Simulation summary

Rb3Ca2PuO6 (space group C2/m) was studied in r²SCAN shifted to the HSE06 gap, where its refractive index at 589 nm (perpendicular to the ab plane) equals 1.82, its refractive index at 589 nm (along a) equals 1.88 and its refractive index at 589 nm (along b) equals 1.88. Within r²SCAN+U shifted to the HSE06 gap, UErCa2O6 (space group R3, no. 146) is found to have a refractive index at 589 nm (across c) of 1.97 and a refractive index at 589 nm (along c) of 1.95. PdRb2F5 (space group P4/mmm, no. 123) was studied in r²SCAN shifted to the HSE06 gap, where its refractive index at 589 nm (across c) equals 1.56 and its refractive index at 589 nm (along c) equals 2.71. Within r²SCAN shifted to the HSE06 gap+SOC, BiTl3F6 (space group C2/m, no. 12) is found to have a refractive index at 589 nm (at 19° from c) of 1.90, a refractive index at 589 nm (along b) of 1.92 and a refractive index at 589 nm (at 54° from a) of 1.93. CdUTiO6 (space group P-31c) was studied in r²SCAN shifted to the HSE06 gap, where its refractive index at 589 nm (across c) equals 2.34 and its refractive index at 589 nm (along c) equals 2.06. Within r²SCAN+rVV10 shifted to the HSE06 gap, Nb4CsBr11 (space group Pmma, no. 51) is found to have a refractive index at 589 nm (along a) of 2.26, a refractive index at 589 nm (along b) of 2.80 and a refractive index at 589 nm (along c) of 2.25. AlSHSe (space group Cm, no. 8) was studied in r²SCAN+rVV10 shifted to the HSE06 gap, where its refractive index at 589 nm (at 14° from c) equals 2.15, its refractive index at 589 nm (along b) equals 2.23 and its refractive index at 589 nm (at 11° from a) equals 2.25. Within r²SCAN shifted to the HSE06 gap, ZnY2O4 (space group C2/m, no. 12) is found to have a refractive index at 589 nm (nearly perpendicular to the bc plane) of 1.90, a refractive index at 589 nm (along b) of 1.92 and a refractive index at 589 nm (at 8° from c) of 1.94. Within r²SCAN+rVV10 shifted to the HSE06 gap, C13H9BrF3N (space group P21/m, no. 11) is found to have a refractive index at 589 nm (along b) of 1.56, a refractive index at 589 nm (at 6° from a) of 1.99 and a refractive index at 589 nm (nearly perpendicular to the ab plane) of 2.10. Within r²SCAN shifted to the HSE06 gap, GdNpPO (space group Pmc21) is found to have a refractive index at 589 nm (along a) of 2.69, a refractive index at 589 nm (along b) of 2.23 and a refractive index at 589 nm (along c) of 2.70. Within r²SCAN+rVV10 shifted to the HSE06 gap, Li2CsTeI (space group I4mm, no. 107) is found to have a refractive index at 589 nm (across c) of 2.06 and a refractive index at 589 nm (along c) of 2.07. Re2PuSr3N8 (space group P-3m1, no. 164) was studied in r²SCAN shifted to the HSE06 gap, where its refractive index at 589 nm (across c) equals 2.90 and its refractive index at 589 nm (along c) equals 2.97. Within r²SCAN+rVV10 shifted to the HSE06 gap, BeTlNaF4 (space group P21/m, no. 11) is found to have a refractive index at 589 nm (at 38° from a) of 1.62, a refractive index at 589 nm (at 49° from c) of 1.64 and a refractive index at 589 nm (along b) of 1.66. Within r²SCAN shifted to the HSE06 gap, RbNbAs2O8 (space group C2/m, no. 12) is found to have a refractive index at 589 nm (along b) of 1.79, a refractive index at 589 nm (at 22° from a) of 1.81 and a refractive index at 589 nm (at 27° from c) of 1.83. BeKP (space group C2/m, no. 12) was studied in r²SCAN shifted to the HSE06 gap, where its refractive index at 589 nm (at 33° from c) equals 2.16, its refractive index at 589 nm (at 48° from a) equals 2.61 and its refractive index at 589 nm (along b) equals 2.82. HoTe2O5Cl (space group P-1) was studied in r²SCAN+rVV10 shifted to the HSE06 gap, where its refractive index at 589 nm (nearly perpendicular to the ab plane) equals 2.06, its refractive index at 589 nm (at 45° from a) equals 2.21 and its refractive index at 589 nm (at 43° from b) equals 2.22. Within r²SCAN shifted to the HSE06 gap, AgPd(BF4)2 (space group C2/m) is found to have a refractive index at 589 nm (at 26° from a) of 1.42, a refractive index at 589 nm (along b) of 1.43 and a refractive index at 589 nm (at 34° from c) of 1.43. PtRb2TeSe (space group Imm2, no. 44) was studied in r²SCAN+rVV10 shifted to the HSE06 gap, where its refractive index at 589 nm (along a) equals 3.17, its refractive index at 589 nm (along b) equals 2.14 and its refractive index at 589 nm (along c) equals 2.69. Within r²SCAN+rVV10 shifted to the HSE06 gap, TcPbBr6 (space group C2/m, no. 12) is found to have a refractive index at 589 nm (nearly perpendicular to the bc plane) of 2.33, a refractive index at 589 nm (along b) of 2.36 and a refractive index at 589 nm (at 3° from c) of 2.81. Within r²SCAN+rVV10 shifted to the HSE06 gap, C16H34N6O4S2 (space group P-1, no. 2) is found to have a refractive index at 589 nm (at 27° from a) of 1.59, a refractive index at 589 nm (at 58° from c) of 1.72 and a refractive index at 589 nm (at 24° from b) of 1.91. Sn2NaCsBr6 (space group R3, no. 146) was studied in r²SCAN+rVV10 shifted to the HSE06 gap, where its refractive index at 589 nm (across c) equals 2.30 and its refractive index at 589 nm (along c) equals 2.34. OsLa6Cl10 (space group P-1, no. 2) was studied in r²SCAN+rVV10 shifted to the HSE06 gap, where its refractive index at 589 nm (at 31° from b) equals 2.20, its refractive index at 589 nm (at 14° from c) equals 2.05 and its refractive index at 589 nm (at 48° from a) equals 2.48. Within r²SCAN+rVV10 shifted to the HSE06 gap, C28H28CoN2O12 (space group P-1, no. 2) is found to have a refractive index at 589 nm (at 21° from a) of 1.57, a refractive index at 589 nm (at 44° from b) of 1.86 and a refractive index at 589 nm (at 46° from c) of 1.97. Within r²SCAN shifted to the HSE06 gap, Cm2SnS5 (space group Pbam, no. 55) is found to have a refractive index at 589 nm (along a) of 3.44, a refractive index at 589 nm (along b) of 3.32 and a refractive index at 589 nm (along c) of 3.23.